{"compound": "Si1−xGex (x = 0.1875)/Si (substrate: Si0.90625Ge0.09375(001))", "method": "HSE06+SOC", "electron barrier from the first layer into the second [eV]": -0.114, "hole barrier from the first layer into the second [eV]": 0.156, "calculated first layer's gap [eV]": 1.025, "calculated second layer's gap [eV]": 1.067}
{"compound": "Ag5La4Sb7", "space_group": "No. 121", "method": "r²SCAN+rVV10", "permittivity at 633 nm (ε1)": 6.6, "permittivity at 633 nm (ε2)": 16}
{"compound": "Pt2HfScLa", "space_group": "No. 119", "method": "DFT (r2SCAN)", "formation energy [eV/atom]": -1.06}
{"compound": "Pr2Fe17N3", "space_group": "R-3m", "method": "DFT (r2SCAN)", "formation energy [eV/atom]": -0.22}
{"compound": "Pd8Sc2P", "space_group": "No. 71", "method": "DFT (r2SCAN)", "nearest neighbours (Pd–P) [Å]": 2.27, "nearest neighbours (Sc–Pd) [Å]": 2.76}
{"compound": "Zr2Hf3Sb2", "space_group": "No. 12", "method": "DFT (r2SCAN)", "plasma frequency [eV]": 2.75, "rms Fermi velocity [×10⁵ m/s]": 2.96, "resistivity times mean free path [×10⁻¹⁶ Ω m²]": 20.9, "lowest plasma frequency [eV]": 2.48, "highest plasma frequency [eV]": 3.12, "resistivity times mean free path along best axis [×10⁻¹⁶ Ω m²]": 17.4}
{"compound": "Cr3Si-type Mo3Si", "method": "TASK", "density of states within about 0.4 eV of the Fermi level [states/eV per atom]": 0.440}
{"compound": "Hf4NiIr", "space_group": "F-43m", "method": "DFT (r2SCAN)", "formation energy [eV/atom]": -0.60}
{"compound": "Bi7Rb6Te14", "space_group": "No. 164", "method": "r²SCAN+rVV10", "remark": "the magnetic order is undecided", "largest atomic moment [μB]": 0.11, "magnetisation [T]": 0.01, "size of the spin polarisation at Fermi level [%]": 17, "lead of parallel spins over the best other order [meV per magnetic atom]": 0.0}
{"compound": "GaHf2N", "space_group": "No. 166", "method": "MACE-MPA-0 (machine-learned potential)", "lowest optical phonon at the zone centre (negative if imaginary) [cm⁻¹]": 76.08}
{"compound": "GaFe4V", "space_group": "No. 65", "method": "DFT (r2SCAN)", "absorption of a small sphere in water (400 to 700 nm) [μm²/μm³]": 10, "absorption of a small sphere in water (700 to 1350 nm) [μm²/μm³]": 4.5}
{"compound": "Ti2CoY2N5", "space_group": "No. 12", "method": "DFT (r2SCAN)", "density [g/cm³]": 4.91, "energy above competing phases [meV/atom]": 164, "cohesive energy [eV/atom]": 6.06}
{"compound": "PbB2O4", "space_group": "No. 14", "method": "hybrid DFT (HSE06)", "calculated least direct gap [eV]": 4.95, "calculated band gap with spin-orbit coupling [eV]": 4.45}
{"compound": "FeNiTl2F6", "space_group": "No. 139", "method": "r²SCAN+U", "energy above hull [meV/atom]": 0.0, "density [g/cm³]": 7.48, "formation energy with spin-orbit coupling [eV/atom]": -2.211}
{"compound": "LiCuNp2O2Te2", "space_group": "P-4m2", "method": "DFT (r2SCAN)", "electrons per atom (filled shells, Cu 3d)": 9.9, "band centre from the valence band top (filled shells, Cu 3d) [eV]": -2.48, "electrons per atom (filled shells, Np 6d)": 1.5, "band centre from the valence band top (filled shells, Np 6d) [eV]": -4.57, "electrons per atom (filled shells, Np 5f)": 4.2, "band centre from the valence band top (filled shells, Np 5f) [eV]": -0.36}
{"compound": "Zn3Cu6As4S12", "space_group": "No. 146", "method": "DFT (r2SCAN)", "electronic permittivity by r2SCAN": 9.72}